Task: estimate the GGA-PBEsol result for MoSi2-type AlAu₂.
Answer: N(E) within ~0.2 eV of E_F 0.236 states/eV per atom, average band velocity magnitude at E_F 11.58 10⁵ m/s, VRH shear modulus G 30.32 GPa, E_VRH 85.38 GPa, C11 165.2 GPa and C12 144.1 GPa

Task: estimate the DFT-LDA result for B20 PtAl [P213] (at 7.5 GPa).
Answer: N(E) within ~0.2 eV of E_F 0.192 states/eV per atom